Simulation summary

## Na2 O3 Pt1 [Fddd, orthorhombic], valence-band holes
r2SCAN + spin-orbit coupling results
Seebeck coefficient at 900 K (doping 1e+18 per cm³): 825 μV/K
Seebeck coefficient at 900 K (doping 1e+19 per cm³): 626 μV/K
Seebeck coefficient at 900 K (doping 1e+20 per cm³): 428 μV/K
Seebeck coefficient at 900 K (doping 1e+21 per cm³): 230 μV/K

## CsCl-type HfRu, valence-band holes
r2SCAN + spin-orbit coupling results
remark: The undoped crystal's own electrons and holes change the coefficient by 10 μV/K or more up to 10²¹ per cm³ at 300 K, up to 10²¹ at 600 K and up to 10²¹ at 900 K, and the second set's often at heavier doping and lower temperature too. Those values hang on the overlap, and on giving electrons and holes the same relaxation time
Seebeck coefficient at 900 K (doping 1e+18 per cm³): 10 μV/K
Seebeck coefficient at 900 K (doping 1e+19 per cm³): 10 μV/K
Seebeck coefficient at 900 K (doping 1e+20 per cm³): 11 μV/K
Seebeck coefficient at 900 K (doping 1e+21 per cm³): 14 μV/K

## In4 O12 Sn3 [P1, triclinic], valence-band holes
r2SCAN + spin-orbit coupling results
remark: The holes are so heavy that they may hop rather than move in bands, which the calculation assumes
Seebeck coefficient at 900 K (doping 1e+18 per cm³): 865 μV/K
Seebeck coefficient at 900 K (doping 1e+19 per cm³): 668 μV/K
Seebeck coefficient at 900 K (doping 1e+20 per cm³): 470 μV/K
Seebeck coefficient at 900 K (doping 1e+21 per cm³): 272 μV/K

## Br2 Mo1 O2 [Cc, monoclinic], valence-band holes
HSE06 + spin-orbit coupling results
Seebeck coefficient at 900 K (doping 1e+18 per cm³): 756 μV/K
Seebeck coefficient at 900 K (doping 1e+19 per cm³): 558 μV/K
Seebeck coefficient at 900 K (doping 1e+20 per cm³): 361 μV/K
Seebeck coefficient at 900 K (doping 1e+21 per cm³): 174 μV/K

## hexagonal BaBr2 [P-62m, hexagonal], valence-band holes
HSE06 + spin-orbit coupling results
Seebeck coefficient at 900 K (doping 1e+18 per cm³): 760 μV/K
Seebeck coefficient at 900 K (doping 1e+19 per cm³): 562 μV/K
Seebeck coefficient at 900 K (doping 1e+20 per cm³): 364 μV/K
Seebeck coefficient at 900 K (doping 1e+21 per cm³): 169 μV/K

## ordered Cd0.5Zn0.5Te0.75Se0.25 [C2, monoclinic], n-type carriers
r2SCAN + spin-orbit coupling results
Seebeck coefficient at 900 K (doping 1e+18 per cm³): -357 μV/K
Seebeck coefficient at 900 K (doping 1e+19 per cm³): -176 μV/K
Seebeck coefficient at 900 K (doping 1e+20 per cm³): -71 μV/K

## perovskite CaHfS3, n-type carriers
HSE06 + spin-orbit coupling results
Seebeck coefficient at 900 K (doping 1e+18 per cm³): -708 μV/K
Seebeck coefficient at 900 K (doping 1e+19 per cm³): -510 μV/K
Seebeck coefficient at 900 K (doping 1e+20 per cm³): -316 μV/K
Seebeck coefficient at 900 K (doping 1e+21 per cm³): -132 μV/K

## ordered Ge0.25Si0.75O2 [P3221, trigonal], n-type carriers
HSE06 + spin-orbit coupling results
Seebeck coefficient at 900 K (doping 1e+18 per cm³): -555 μV/K
Seebeck coefficient at 900 K (doping 1e+19 per cm³): -358 μV/K
Seebeck coefficient at 900 K (doping 1e+20 per cm³): -173 μV/K

## Ba1 Ga4 O7 [C2/c, monoclinic], n-type carriers
r2SCAN + spin-orbit coupling results
Seebeck coefficient at 900 K (doping 1e+18 per cm³): -512 μV/K
Seebeck coefficient at 900 K (doping 1e+19 per cm³): -316 μV/K
Seebeck coefficient at 900 K (doping 1e+20 per cm³): -139 μV/K

## Ag4 Se4 Ti1 [I-42m, tetragonal], n-type carriers
r2SCAN + spin-orbit coupling results
remark: The undoped crystal's own electrons and holes change the coefficient by 10 μV/K or more up to 10¹⁸ per cm³ at 900 K, and the second set's often at heavier doping and lower temperature too. Those values hang on the gap, and on giving electrons and holes the same relaxation time. r2SCAN usually makes a gap too narrow
Seebeck coefficient at 900 K (doping 1e+18 per cm³): -652 μV/K
Seebeck coefficient at 900 K (doping 1e+19 per cm³): -537 μV/K
Seebeck coefficient at 900 K (doping 1e+20 per cm³): -341 μV/K
Seebeck coefficient at 900 K (doping 1e+21 per cm³): -157 μV/K

## BaSr3Sb2O [I4mm], holes
HSE06 + spin-orbit coupling results
Seebeck coefficient at 900 K (doping 1e+18 per cm³): 560 μV/K
Seebeck coefficient at 900 K (doping 1e+19 per cm³): 366 μV/K
Seebeck coefficient at 900 K (doping 1e+20 per cm³): 181 μV/K
Seebeck coefficient at 900 K (doping 1e+21 per cm³): 68 μV/K

## Na2CaP2O7 [P-1], holes
HSE06 + spin-orbit coupling results
remark: The holes are so heavy that they may hop rather than move in bands, which the calculation assumes
Seebeck coefficient at 900 K (doping 1e+18 per cm³): 885 μV/K
Seebeck coefficient at 900 K (doping 1e+19 per cm³): 686 μV/K
Seebeck coefficient at 900 K (doping 1e+20 per cm³): 488 μV/K
Seebeck coefficient at 900 K (doping 1e+21 per cm³): 289 μV/K

## K2PtBr4 [P4/mmm], holes
r2SCAN + spin-orbit coupling results
remark: The undoped crystal's own electrons and holes change the coefficient by 10 μV/K or more up to 10¹⁸ per cm³ at 900 K, and the second set's often at heavier doping and lower temperature too. Those values hang on the gap, and on giving electrons and holes the same relaxation time. r2SCAN usually makes a gap too narrow. HSE06 gives these bands a gap of 2.53 eV
Seebeck coefficient at 900 K (doping 1e+18 per cm³): 752 μV/K
Seebeck coefficient at 900 K (doping 1e+19 per cm³): 592 μV/K
Seebeck coefficient at 900 K (doping 1e+20 per cm³): 394 μV/K
Seebeck coefficient at 900 K (doping 1e+21 per cm³): 195 μV/K

## ordered Mg0.75Cd0.125Zn0.125O [P4/mmm, tetragonal], n-type carriers
HSE06 + spin-orbit coupling results
Seebeck coefficient at 900 K (doping 1e+18 per cm³): -496 μV/K
Seebeck coefficient at 900 K (doping 1e+19 per cm³): -300 μV/K
Seebeck coefficient at 900 K (doping 1e+20 per cm³): -126 μV/K

## CuPS3 [P42/mnm], holes
r2SCAN + spin-orbit coupling results
remark: The undoped crystal's own electrons and holes change the coefficient by 10 μV/K or more up to 10¹⁸ per cm³ at 900 K, and the second set's often at heavier doping and lower temperature too. Those values hang on the gap, and on giving electrons and holes the same relaxation time. r2SCAN usually makes a gap too narrow
Seebeck coefficient at 900 K (doping 1e+18 per cm³): 772 μV/K
Seebeck coefficient at 900 K (doping 1e+19 per cm³): 609 μV/K
Seebeck coefficient at 900 K (doping 1e+20 per cm³): 412 μV/K
Seebeck coefficient at 900 K (doping 1e+21 per cm³): 218 μV/K

## O6 Si1 Sr1 Te1 [P312, trigonal], valence-band holes
HSE06 + spin-orbit coupling results
remark: The holes are so heavy that they may hop rather than move in bands, which the calculation assumes
Seebeck coefficient at 900 K (doping 1e+18 per cm³): 912 μV/K
Seebeck coefficient at 900 K (doping 1e+19 per cm³): 714 μV/K
Seebeck coefficient at 900 K (doping 1e+20 per cm³): 516 μV/K
Seebeck coefficient at 900 K (doping 1e+21 per cm³): 316 μV/K

## Al2 Be1 N4 Si1 [I-42m, tetragonal], n-type carriers
HSE06 + spin-orbit coupling results
Seebeck coefficient at 900 K (doping 1e+18 per cm³): -556 μV/K
Seebeck coefficient at 900 K (doping 1e+19 per cm³): -361 μV/K
Seebeck coefficient at 900 K (doping 1e+20 per cm³): -193 μV/K

## Ag1 O3 Ta1 [R-3c, rhombohedral], valence-band holes
HSE06 + spin-orbit coupling results
Seebeck coefficient at 900 K (doping 1e+18 per cm³): 898 μV/K
Seebeck coefficient at 900 K (doping 1e+19 per cm³): 700 μV/K
Seebeck coefficient at 900 K (doping 1e+20 per cm³): 501 μV/K
Seebeck coefficient at 900 K (doping 1e+21 per cm³): 304 μV/K

## Cu1 La3 Se7 Si1 [P63, hexagonal], n-type carriers
r2SCAN + spin-orbit coupling results
Seebeck coefficient at 900 K (doping 1e+18 per cm³): -635 μV/K
Seebeck coefficient at 900 K (doping 1e+19 per cm³): -437 μV/K
Seebeck coefficient at 900 K (doping 1e+20 per cm³): -240 μV/K
Seebeck coefficient at 900 K (doping 1e+21 per cm³): -56 μV/K

## NaCl-type TmBi, valence-band holes
r2SCAN + spin-orbit coupling results
remark: The undoped crystal's own electrons and holes change the coefficient by 10 μV/K or more up to 10²¹ per cm³ at 300 K, up to 10²¹ at 600 K and up to 10²¹ at 900 K, and the second set's often at heavier doping and lower temperature too. Those values, of which some even have their sign reversed, hang on the overlap, and on giving electrons and holes the same relaxation time. r2SCAN can close a real gap. In the DFT code and without spin-orbit coupling, HSE06 gives these bands no gap
Seebeck coefficient at 900 K (doping 1e+18 per cm³): -18 μV/K
Seebeck coefficient at 900 K (doping 1e+19 per cm³): -18 μV/K
Seebeck coefficient at 900 K (doping 1e+20 per cm³): -17 μV/K
Seebeck coefficient at 900 K (doping 1e+21 per cm³): -1 μV/K

## Cs3 I1 O5 [Cmcm, orthorhombic], n-type carriers
r2SCAN + spin-orbit coupling results
Seebeck coefficient at 900 K (doping 1e+18 per cm³): -589 μV/K
Seebeck coefficient at 900 K (doping 1e+19 per cm³): -392 μV/K
Seebeck coefficient at 900 K (doping 1e+20 per cm³): -205 μV/K
Seebeck coefficient at 900 K (doping 1e+21 per cm³): -75 μV/K

## As1 Nd1 O1 Zn1 [P4/nmm, tetragonal], n-type carriers
r2SCAN + spin-orbit coupling results
Seebeck coefficient at 900 K (doping 1e+18 per cm³): -525 μV/K
Seebeck coefficient at 900 K (doping 1e+19 per cm³): -336 μV/K
Seebeck coefficient at 900 K (doping 1e+20 per cm³): -179 μV/K

## Sb2 Se3 [P21/m, monoclinic], n-type carriers
HSE06 + spin-orbit coupling results
Seebeck coefficient at 900 K (doping 1e+19 per cm³): -283 μV/K
Seebeck coefficient at 900 K (doping 1e+20 per cm³): -184 μV/K
Seebeck coefficient at 900 K (doping 1e+21 per cm³): -91 μV/K

## SrSnSiO5 [C2/c], electrons
HSE06 + spin-orbit coupling results
Seebeck coefficient at 900 K (doping 1e+18 per cm³): -528 μV/K
Seebeck coefficient at 900 K (doping 1e+19 per cm³): -331 μV/K
Seebeck coefficient at 900 K (doping 1e+20 per cm³): -151 μV/K